Calculated properties

Cd4Te3S (R3m) | G0W0@r2SCAN (with r2SCAN's spin-orbit coupling added) | calculated least direct gap by G0W0 with spin-orbit coupling 1.02 eV | calculated excess of the least direct gap over the band gap by G0W0 with spin-orbit coupling 0.00 eV
Ga2GeTe (I-42d) | G0W0@r2SCAN (with r2SCAN's spin-orbit coupling added) | calculated least direct gap by G0W0 with spin-orbit coupling 1.01 eV | calculated excess of the least direct gap over the band gap by G0W0 with spin-orbit coupling 0.00 eV
B2AsP (Pna21) | G0W0@r2SCAN (with r2SCAN's spin-orbit coupling added) | calculated least direct gap by G0W0 with spin-orbit coupling 1.99 eV | calculated excess of the least direct gap over the band gap by G0W0 with spin-orbit coupling 0.01 eV
Zn4GaSbTe4 (R3m) | G0W0@r2SCAN (with r2SCAN's spin-orbit coupling added) | calculated least direct gap by G0W0 with spin-orbit coupling 1.61 eV | calculated excess of the least direct gap over the band gap by G0W0 with spin-orbit coupling 0.00 eV
KNa2BN2 (I4/mmm) | G0W0@r2SCAN | calculated least direct gap by G0W0 with spin-orbit coupling 4.63 eV | calculated excess of the least direct gap over the band gap by G0W0 with spin-orbit coupling 0.39 eV
WTeSe (P-6m2) | G0W0@r2SCAN (with r2SCAN's spin-orbit coupling added) | calculated least direct gap by G0W0 with spin-orbit coupling 0.62 eV | calculated excess of the least direct gap over the band gap by G0W0 with spin-orbit coupling 0.00 eV
Ba3HgTe3 (P4/nmm) | G0W0@r2SCAN (with r2SCAN's spin-orbit coupling added) | calculated least direct gap by G0W0 with spin-orbit coupling 2.12 eV | calculated excess of the least direct gap over the band gap by G0W0 with spin-orbit coupling 0.32 eV
Li3MgTaO5 (P-1) | G0W0@r2SCAN (with r2SCAN's spin-orbit coupling added) | calculated least direct gap by G0W0 with spin-orbit coupling 6.96 eV | calculated excess of the least direct gap over the band gap by G0W0 with spin-orbit coupling 0.10 eV
GaAlN2 (P3m1) | G0W0@r2SCAN (with r2SCAN's spin-orbit coupling added) | calculated least direct gap by G0W0 with spin-orbit coupling 4.74 eV | calculated excess of the least direct gap over the band gap by G0W0 with spin-orbit coupling 0.00 eV
Sn2O3 (R-3) | G0W0@r2SCAN (with r2SCAN's spin-orbit coupling added) | calculated least direct gap by G0W0 with spin-orbit coupling 4.25 eV | calculated excess of the least direct gap over the band gap by G0W0 with spin-orbit coupling 0.25 eV
Mg2ZnS3 (Imm2) | G0W0@r2SCAN (with r2SCAN's spin-orbit coupling added) | calculated least direct gap by G0W0 with spin-orbit coupling 4.80 eV | calculated excess of the least direct gap over the band gap by G0W0 with spin-orbit coupling 0.00 eV